With hybrid DFT (HSE06), we obtain for trigonal PtNiBa2O6 in P-3m1, trigonal an electronic part of the relative permittivity (εel) of 4.86, an index of refraction of 2.20, a linear birefringence of 0.602, a normal-incidence reflectance below the band gap of 0.141 and an electronic contribution to the polarizability of 19.2 Å³ per formula unit.
Calculations on tetragonal Zr3Sr4O10 in I4/mmm, tetragonal with hybrid DFT (HSE06) yield an electronic part of the relative permittivity (εel) of 3.84, an index of refraction of 1.96, a linear birefringence of 0.009, a normal-incidence reflectance below the band gap of 0.105 and an electronic contribution to the polarizability of 29.1 Å³ per formula unit.
Calculations on orthorhombic PdNiSrO4 in Imma, orthorhombic with r²SCAN+U and HSE06 yield an electronic part of the relative permittivity (εel) of 5.14, an ionic dielectric constant of 5.46, an index of refraction of 2.27, a linear birefringence of 0.465, a normal-incidence reflectance below the band gap of 0.150 and an electronic contribution to the polarizability of 12.6 Å³ per formula unit.
Calculations on orthorhombic Fe3B2O6 in Pnnm, orthorhombic with r²SCAN+U and HSE06 yield an electronic part of the relative permittivity (εel) of 3.50, an ionic dielectric constant of 6.44, an index of refraction of 1.87, a linear birefringence of 0.064, a normal-incidence reflectance below the band gap of 0.092 and an electronic contribution to the polarizability of 11.9 Å³ per formula unit.
With hybrid DFT (HSE06), we obtain for tetragonal PdFeHf2Sb2 in I-42d, tetragonal an electronic part of the relative permittivity (εel) of 16.2, an index of refraction of 4.03, a linear birefringence of 0.003, a normal-incidence reflectance below the band gap of 0.363 and an electronic contribution to the polarizability of 23.6 Å³ per formula unit.
With hybrid DFT (HSE06), we obtain for YTiF6 in Immm an electronic part of the relative permittivity (εel) of 1.98, an index of refraction of 1.41, a linear birefringence of 0.002, a normal-incidence reflectance below the band gap of 0.029 and an electronic contribution to the polarizability of 8.41 Å³ per formula unit.
With PBE0, we obtain for orthorhombic SnHfO4 in Pmc2_1, orthorhombic an electronic part of the relative permittivity (εel) of 3.58, a wavenumber of the lowest optical phonon at the Γ point of 26 cm⁻¹ and a highest zone-centre phonon wavenumber with the longitudinal-optical (LO) correction of 776 cm⁻¹.
Calculations on tetragonal Be2SrN2 in I4/mcm, tetragonal with DFT (r2SCAN) yield an electronic part of the relative permittivity (εel) of 4.66, an ionic dielectric constant of 7.24, an index of refraction of 2.16, a linear birefringence of 0.028, a normal-incidence reflectance below the band gap of 0.134 and an electronic contribution to the polarizability of 7.77 Å³ per formula unit.
With r²SCAN and HSE06, we obtain for tetragonal Eu2SiO3Cl2 in I4/m, tetragonal an electronic part of the relative permittivity (εel) of 3.15, an ionic dielectric constant of 6.13, an index of refraction of 1.78, a linear birefringence of 0.041, a normal-incidence reflectance below the band gap of 0.078 and an electronic contribution to the polarizability of 14.7 Å³ per formula unit.
With r²SCAN and r²SCAN+rVV10, we obtain for monoclinic As2Se2S in C2/m, monoclinic an electronic part of the relative permittivity (εel) of 14.4, an ionic dielectric constant of 59.6, an index of refraction of 3.80, a linear birefringence of 1.295, a normal-incidence reflectance below the band gap of 0.340 and an electronic contribution to the polarizability of 23.1 Å³ per formula unit. Experiment gives As2Se2S (amorphous) a refractive index of 2.7 (at 1550 nm).
With hybrid DFT (HSE06), we obtain for rhombohedral VCrSc2O6 in R3, rhombohedral an electronic part of the relative permittivity (εel) of 4.67, an index of refraction of 2.16, a linear birefringence of 0.047, a normal-incidence reflectance below the band gap of 0.135 and an electronic contribution to the polarizability of 14.1 Å³ per formula unit.
With hybrid DFT (HSE06), we obtain for double perovskite UMgSr2O6 an electronic part of the relative permittivity (εel) of 3.65, an index of refraction of 1.91, a linear birefringence of 0.016, a normal-incidence reflectance below the band gap of 0.098 and an electronic contribution to the polarizability of 15.5 Å³ per formula unit.
With DFT (r2SCAN), we obtain for chlorspodiosite (Ca2PO4Cl) an electronic part of the relative permittivity (εel) of 2.86, an ionic dielectric constant of 5.78, an index of refraction of 1.69, a linear birefringence of 0.019, a normal-incidence reflectance below the band gap of 0.066 and an electronic contribution to the polarizability of 10.6 Å³ per formula unit. Measurements on it find a refractive index of 1.67 (at 589 nm, greatest principal value).
With hybrid DFT (HSE06), we obtain for GaTiTaO6 in P42nm an electronic part of the relative permittivity (εel) of 4.97, an index of refraction of 2.23, a linear birefringence of 0.135, a normal-incidence reflectance below the band gap of 0.145 and an electronic contribution to the polarizability of 13.1 Å³ per formula unit.
With r²SCAN and r²SCAN+rVV10, we obtain for tetragonal TiMgAg2Se4 in I-4, tetragonal an electronic part of the relative permittivity (εel) of 7.42, an ionic dielectric constant of 3.17, an index of refraction of 2.72, a linear birefringence of 0.091, a normal-incidence reflectance below the band gap of 0.214 and an electronic contribution to the polarizability of 33.4 Å³ per formula unit.
With DFT (r2SCAN), we obtain for orthorhombic NaYB4H16 in C222_1, orthorhombic an electronic part of the relative permittivity (εel) of 2.33, an index of refraction of 1.53, a linear birefringence of 0.009, a normal-incidence reflectance below the band gap of 0.043, an electronic contribution to the polarizability of 17.4 Å³ per formula unit and an ωLO,max of 2586 cm⁻¹.